DFT results

According to r2SCAN+rVV10, hexagonal NiSb(10-11) deposited on tetragonal W2B(001) has a work of separation of 3.92 J/m², a shortest distance across of 2.37 Å and a contact potential of -0.763 eV.
At the r2SCAN+rVV10 level, cubic ScS(100) deposited on hexagonal Sr(0001) shows a work of separation of 1.00 J/m², a shortest distance across of 2.93 Å and a contact potential of -0.0721 eV.
According to r2SCAN+rVV10, cubic BaTe(100) deposited on X1-La2SiO5(10-1) has a work of separation of 0.676 J/m², a shortest distance across of 2.67 Å and an interface dipole of 0.217 eV.
According to r2SCAN+rVV10, cubic YP(100) deposited on cubic Laves phase PrPt2(100) has a work of separation of 1.92 J/m², a shortest distance across of 2.36 Å and a contact potential of -0.222 eV.